Formula  Space group  Method  Remark  Result
SnHfO<sub>4</sub>  Cmmm  PBEsol  -  unit cell volume 147.7 Å³; number of atoms in the cell 12; volume per atom 12.31 Å³
stannite Cu<sub>2</sub>MnSnSe<sub>4</sub>  I-42m  PBEsol  -  volume of the conventional unit cell 367.3 Å³; number of atoms in the cell 16
LaTaO<sub>4</sub>  I4<sub>1</sub>/amd  MACE-MPA-0 (machine-learned potential)  -  conventional cell volume (24 atoms) 403.5 Å³; volume per atom 16.81 Å³
TaNbC<sub>2</sub>  P-6m2  PBE  -  cell volume 53.18 Å³; number of formula units Z 1
La<sub>4</sub>NiAl<sub>3</sub>O<sub>12</sub>  I4/mmm  r2SCAN+U  -  cell volume 438.4 Å³; number of formula units Z 2
RbCr2Te4  R-3m  r2SCAN+D4  -  unit cell volume (hexagonal axes, 21 atoms) 600.2 Å³
AgGa<sub>3</sub>As<sub>2</sub>Te<sub>2</sub>  P-4m2  PBEsol  doubtful: two programs disagree under PBEsol  volume of the unit cell 209.2 Å³; number of atoms in the cell 8; volume per atom 26.15 Å³
VMoGeSi3  Amm2  PET-MAD-S 1.6 (machine-learned potential)  -  unit cell volume 159.4 Å³; number of formula units Z 2; volume per atom 13.29 Å³
CrWO<sub>4</sub>  Cmmm  r2SCAN+U  -  unit cell volume 128.3 Å³; number of formula units Z 2
CI<sub>4</sub>  I-42m  HSE06+D3  -  volume of the conventional unit cell (10 atoms) 406.8 Å³; volume per atom 40.68 Å³
Li<sub>3</sub>EuAl<sub>8</sub>  Cmmm  PBE+U  -  unit-cell volume 473.0 Å³; number of atoms in the cell 24
Cr3Si-type Nb<sub>3</sub>Al  -  MACE-MPA-0 (a learned potential that was trained on PBE), at its own relaxed structure and not DFT's  -  volume of the unit cell 141.1 Å³; number of formula units Z 2